First-principles data

## Ag (space group Fm-3m)
PET-MAD-S 1.6 (machine-learned potential) results
cell volume: 69.85 Å³
number of atoms in the cell: 4
volume per atom: 17.46 Å³

## Li5Ti3Ge2B5O20 (space group Cmcm)
r²SCAN results
cell volume: 1163 Å³
number of formula units Z: 4

## MgCd3Hg2Te6 (space group P3m1, no. 156)
AM05 results
cell volume (Z = 1): 416.2 Å³
volume per atom: 34.68 Å³

## KSeBiS (space group Cm, no. 8)
SG4 results
cell volume: 249.0 Å³
number of formula units Z: 2

## Co4Cu3Pd (space group P-6m2)
MACE-MPA-0 (machine-learned potential) results
cell volume: 95.67 Å³
number of formula units Z: 1
volume per atom: 11.96 Å³

## S (space group Cmme)
rVV10 results
remark: doubtful: it relaxed to a cell whose proportions differ from the given one's by over 8%
cell volume (8 atoms): 196.0 Å³
volume per atom: 24.50 Å³

## RuCo2 (space group Fm-3m)
PET-OMat-S (machine-learned potential) results
cell volume (12 atoms): 171.5 Å³

## yttrium diboride (space group I4/mmm, no. 139)
GGA-PBEsol results
cell volume (6 atoms): 89.92 Å³

## Ni4V2Ge5 (space group Ibam)
GGA-PBEsol results
cell volume: 589.7 Å³
number of atoms in the cell: 44

## La7Sc8ThO24 (space group Pm, no. 6)
HSE results
cell volume: 530.4 Å³
number of formula units Z: 1
volume per atom: 13.26 Å³

## Rb3Sc3SnSe8 (space group R-3m, no. 166)
r2SCAN+rVV10 results
cell volume (hexagonal axes, Z = 3): 1293 Å³

## Li22Mg5Mn4N18 (space group P1)
r2SCANh results
cell volume: 482.2 Å³
number of formula units Z: 1

## Pt2NiAg2Cu7 (space group Pmmm)
EAM (force field) results
cell volume: 155.4 Å³
number of formula units Z: 1

## ordered Hf0.5Zr0.25Ti0.25S2 (space group I-42m, no. 121)
SevenNet-0 (machine-learned potential) results
cell volume (24 atoms): 482.8 Å³
volume per atom: 20.12 Å³

## CoNi3Si4 (space group Pmc21)
r²SCAN results
cell volume: 188.7 Å³
number of atoms in the cell: 16

## Cu3BiS3 (space group P212121, no. 19)
PET-OMAD-S+D3(BJ) (machine-learned potential) results
cell volume: 475.4 Å³
number of formula units Z: 4
volume per atom: 16.98 Å³

## AcNi2Sn2 (space group P21/m, no. 11)
GGA-PBEsol results
cell volume (10 atoms): 206.9 Å³

## ScZrCo4 (space group F-43m, no. 216)
PET-OMat-S (machine-learned potential) results
cell volume (24 atoms): 325.0 Å³
volume per atom: 13.54 Å³

## Ni4Ga3Sn2 (space group I4/mmm, no. 139)
GGA-PBEsol results
cell volume (Z = 2): 262.1 Å³

## Hf3SiO8 (space group Cmmm, no. 65)
CHGNet 0.3.0 (machine-learned potential) results
cell volume: 244.8 Å³
number of atoms in the cell: 24

## Pb7Bi4Se13 (space group C2/m, no. 12)
rVV10 results
cell volume: 1473 Å³
number of formula units Z: 2

## Hf4PtPd (space group P4/mmm, no. 123)
r²SCAN results
cell volume: 115.6 Å³
number of atoms in the cell: 6
volume per atom: 19.27 Å³

## Ba3Pt2Bi4 (space group C2/m, no. 12)
r2SCAN+rVV10 results
cell volume (Z = 2): 599.0 Å³

## YGaSnSi (space group P4/mmm, no. 123)
GGA-PBEsol results
cell volume (Z = 2): 163.6 Å³

## RbCd2BO3BrCl (space group R3)
MACE-MPA-0 (machine-learned potential) results
cell volume (hexagonal axes): 742.4 Å³
number of formula units Z: 3

## rock-salt boron monophosphide
SevenNet-l3i5 (machine-learned potential) results
cell volume (Z = 4): 85.26 Å³
volume per atom: 10.66 Å³

## HfMo2C3 (space group P-3m1, no. 164)
SevenNet-l3i5 (machine-learned potential) results
cell volume (6 atoms): 66.48 Å³
volume per atom: 11.08 Å³

## lithium zinc arsenide (space group P63mc, no. 186)
MS-B86bl results
cell volume (Z = 2): 101.5 Å³
volume per atom: 16.91 Å³

## NdHg3 (space group Pm-3m, no. 221)
GGA-PBE results
cell volume: 104.4 Å³
number of formula units Z: 1

## Al3Sn (space group C2/m, no. 12)
PET-OMAD-S (machine-learned potential) results
cell volume (8 atoms): 153.8 Å³

## MgCdSi2As4 (space group Pc, no. 7)
r2SCANh results
cell volume: 377.6 Å³
number of formula units Z: 2

## Ca2YO3 (space group C2/m, no. 12)
MACE-MPA-0 (machine-learned potential) results
cell volume: 174.7 Å³
number of atoms in the cell: 12